Calculations on Ti3Cu4Si2 (P-62m) with r2SCAN meta-GGA yield a partial DOS of Ti 3d states at EF per eV and Ti atom of 0.96, a partial DOS of Cu 3d states at EF per eV and Cu atom of 0.12 and a partial DOS of Si 3p states at EF per eV and Si atom of 0.091. With r²SCAN+rVV10, we obtain for BaLaGa (P4/nmm) a partial DOS of Ba 5d states at EF per eV and Ba atom of 0.65, a partial DOS of La 5d states at EF per eV and La atom of 0.83, a partial DOS of La 4f states at EF per eV and La atom of 0.11, a partial DOS of Ga 4s states at EF per eV and Ga atom of 0.024 and a partial DOS of Ga 4p states at EF per eV and Ga atom of 0.56. Calculations on Sc4W2Zn3C3 (C2/c) with r2SCAN meta-GGA yield a partial DOS of Sc 3d states at EF per eV and Sc atom of 0.58, a partial DOS of W 5d states at EF per eV and W atom of 0.70, a partial DOS of Zn 3d states at EF per eV and Zn atom of 0.010 and a partial DOS of C 2p states at EF per eV and C atom of 0.18. With r2SCAN meta-GGA, we obtain for Y2Pd3Zn5 (C2/c) a partial DOS of Y 4d states at EF per eV and Y atom of 0.81, a partial DOS of Pd 4d states at EF per eV and Pd atom of 0.12 and a partial DOS of Zn 3d states at EF per eV and Zn atom of 0.007. Calculations on Ca3Hf3TaN8 (R-3m) with r2SCAN meta-GGA yield a partial DOS of Ca 3d states at EF per eV and Ca atom of 0.042, a partial DOS of Hf 5d states at EF per eV and Hf atom of 0.036, a partial DOS of Ta 5d states at EF per eV and Ta atom of 0.029 and a partial DOS of N 2p states at EF per eV and N atom of 0.37. Calculations on Sr2RhGa2 (C2/m) with r2SCAN meta-GGA yield a partial DOS of Sr 4d states at EF per eV and Sr atom of 0.39, a partial DOS of Rh 4d states at EF per eV and Rh atom of 0.47, a partial DOS of Ga 4s states at EF per eV and Ga atom of 0.031 and a partial DOS of Ga 4p states at EF per eV and Ga atom of 0.60. Calculations on Cr2VTe4 (C2/m) with r2SCAN meta-GGA yield a partial DOS of Cr 3d states at EF per eV and Cr atom of 0.27, a partial DOS of V 3d states at EF per eV and V atom of 0.89, a partial DOS of Te 5s states at EF per eV and Te atom of 0.015 and a partial DOS of Te 5p states at EF per eV and Te atom of 0.18. Calculations on TiMo2Al (F-43m) with r2SCAN meta-GGA yield a partial DOS of Ti 3d states at EF per eV and Ti atom of 1.85, a partial DOS of Mo 4d states at EF per eV and Mo atom of 0.77 and a partial DOS of Al 3p states at EF per eV and Al atom of 0.16. Calculations on Ta4Nb3Re (P4/mmm) with r2SCAN meta-GGA yield a partial DOS of Ta 5d states at EF per eV and Ta atom of 0.81, a partial DOS of Nb 4d states at EF per eV and Nb atom of 1.04 and a partial DOS of Re 5d states at EF per eV and Re atom of 0.32. Calculations on CsCuZrTeS2 (Cmcm) with r²SCAN+rVV10 yield a partial DOS of Cu 3d states at EF per eV and Cu atom of 0.011, a partial DOS of Zr 4d states at EF per eV and Zr atom of 0.16, a partial DOS of Te 5s states at EF per eV and Te atom of 0.001, a partial DOS of Te 5p states at EF per eV and Te atom of 0.030 and a partial DOS of S 3p states at EF per eV and S atom of 0.011. With r2SCAN meta-GGA, we obtain for NaRh2GeAs (I4mm) a partial DOS of Rh 4d states at EF per eV and Rh atom of 0.31, a partial DOS of Ge 4s states at EF per eV and Ge atom of 0.053, a partial DOS of Ge 4p states at EF per eV and Ge atom of 0.19, a partial DOS of As 4s states at EF per eV and As atom of 0.034 and a partial DOS of As 4p states at EF per eV and As atom of 0.28. Calculations on Hf3Ti2Zn3 (Immm) with r2SCAN meta-GGA yield a partial DOS of Hf 5d states at EF per eV and Hf atom of 0.65, a partial DOS of Ti 3d states at EF per eV and Ti atom of 0.62 and a partial DOS of Zn 3d states at EF per eV and Zn atom of 0.012. With r2SCAN meta-GGA, we obtain for Ti5In4 (I4/mmm) a partial DOS of Ti 3d states at EF per eV and Ti atom of 0.79, a partial DOS of In 5s states at EF per eV and In atom of 0.019 and a partial DOS of In 5p states at EF per eV and In atom of 0.16. Calculations on Ca3Ag2Zn4 (C2/m) with r2SCAN meta-GGA yield a partial DOS of Ca 3d states at EF per eV and Ca atom of 0.64, a partial DOS of Ag 4d states at EF per eV and Ag atom of 0.030 and a partial DOS of Zn 3d states at EF per eV and Zn atom of 0.005. Calculations on Zr3RhCu2 (Cmmm) with r2SCAN meta-GGA yield a partial DOS of Zr 4d states at EF per eV and Zr atom of 1.32, a partial DOS of Rh 4d states at EF per eV and Rh atom of 0.33 and a partial DOS of Cu 3d states at EF per eV and Cu atom of 0.24. Calculations on La2Pt4AuGa3 (P-4m2) with r2SCAN meta-GGA yield a partial DOS of La 5d states at EF per eV and La atom of 0.46, a partial DOS of La 4f states at EF per eV and La atom of 0.077, a partial DOS of Pt 5d states at EF per eV and Pt atom of 0.17, a partial DOS of Au 5d states at EF per eV and Au atom of 0.072, a partial DOS of Ga 4s states at EF per eV and Ga atom of 0.057 and a partial DOS of Ga 4p states at EF per eV and Ga atom of 0.36. With r2SCAN meta-GGA, we obtain for La2MgPd5 (I4mm) a partial DOS of La 5d states at EF per eV and La atom of 0.49, a partial DOS of La 4f states at EF per eV and La atom of 0.063 and a partial DOS of Pd 4d states at EF per eV and Pd atom of 0.17. With r2SCAN meta-GGA, we obtain for Ba2SrAl2Ge2 (Immm) a partial DOS of Ba 5d states at EF per eV and Ba atom of 0.45, a partial DOS of Sr 4d states at EF per eV and Sr atom of 0.46, a partial DOS of Al 3p states at EF per eV and Al atom of 0.21, a partial DOS of Ge 4s states at EF per eV and Ge atom of 0.005 and a partial DOS of Ge 4p states at EF per eV and Ge atom of 0.11. With r²SCAN+rVV10, we obtain for MgBi2 (I4/mmm) a partial DOS of Bi 6s states at EF per eV and Bi atom of 0.011 and a partial DOS of Bi 6p states at EF per eV and Bi atom of 0.53. Calculations on ZrRh2Cu (Fm-3m) with r2SCAN meta-GGA yield a partial DOS of Zr 4d states at EF per eV and Zr atom of 0.62, a partial DOS of Rh 4d states at EF per eV and Rh atom of 0.76 and a partial DOS of Cu 3d states at EF per eV and Cu atom of 0.29. Calculations on Ba2Rh5B4 (Fmmm) with r2SCAN meta-GGA yield a partial DOS of Ba 5d states at EF per eV and Ba atom of 0.27, a partial DOS of Rh 4d states at EF per eV and Rh atom of 0.38 and a partial DOS of B 2p states at EF per eV and B atom of 0.46. With r2SCAN meta-GGA, we obtain for CaPd9Bi2 (P4/mmm) a partial DOS of Ca 3d states at EF per eV and Ca atom of 0.075, a partial DOS of Pd 4d states at EF per eV and Pd atom of 0.18, a partial DOS of Bi 6s states at EF per eV and Bi atom of 0.033 and a partial DOS of Bi 6p states at EF per eV and Bi atom of 0.34. With r2SCAN meta-GGA, we obtain for CrMn4Ga (C2/m) a partial DOS of Cr 3d states at EF per eV and Cr atom of 0.69, a partial DOS of Mn 3d states at EF per eV and Mn atom of 0.36, a partial DOS of Ga 4s states at EF per eV and Ga atom of 0.048 and a partial DOS of Ga 4p states at EF per eV and Ga atom of 0.19. With r2SCAN meta-GGA, we obtain for Y3Mg3Pt2Cu (P-62m) a partial DOS of Y 4d states at EF per eV and Y atom of 1.22, a partial DOS of Pt 5d states at EF per eV and Pt atom of 0.16 and a partial DOS of Cu 3d states at EF per eV and Cu atom of 0.083.